Compound  Symmetry  System  Theory  Electronic heat capacity coefficient γ [mJ/(mol K²)]
TiHf2Ge2  #127  -  PBEsol+DMFT  11.100
Cr4N  #43  -  PBEsol+DMFT  19.840
GaCuV2  #40  -  PBEsol+DMFT  11.616
Pb2Pd2LaCa  #164  -  PBEsol+DMFT  6.858
Fe3Ga2  -  (10-11) film, about 8 Å thick, with Mo for the outermost Fe  PBEsol+DMFT  47.150
lacunar spinel V4GeSe8 (001) surface  -  10.0 Å film  PBEsol+DMFT  103.25
VTe2  P-6m2  +1% biaxial strain in the (0001) plane  PBEsol+DMFT  21.534
VTaGe (100) surface  #129  3.6 Å film  PBEsol+DMFT  8.307
Ti2CoS4  #12  -  PBEsol+DMFT  18.375
V3GaN  Cmcm  -  PBEsol+DMFT  13.980
HfZrVSe6  R3  -  PBEsol+DMFT  54.180
V4CN3  #35  on the lattice of Ta4CN3  PBEsol+DMFT  24.312
AuVZr2  #123  -  PBEsol+DMFT  19.676
CoTi7  #229  -  PBEsol+DMFT  43.112
In2PdSc (001) surface  #63  3.6 Å film  PBEsol+DMFT  12.668
TaPd6Sb  P4/mmm  -  PBEsol+DMFT  12.232
ZnRu4Ti3  #166  -  PBEsol+DMFT  12.792
PtCo3  #139  -  PBEsol+DMFT  58.12
Al3PtRhRu (010) surface  #38  4.2 Å film  PBEsol+DMFT  8.880
AlCo2Zr (110) surface  #225  4.2 Å film  PBEsol+DMFT  7.628
ZrVMo2N4  P2/m  P2/m order with 44% unlike pairs  PBEsol+DMFT  11.608
C11b AlCr2  #139  -2% uniaxial strain along [100]  PBEsol+DMFT  9.318
Cu2Ni3  #166  -  PBEsol+DMFT  62.85
LaFeIrSi2  I-4m2  -  PBEsol+DMFT  6.985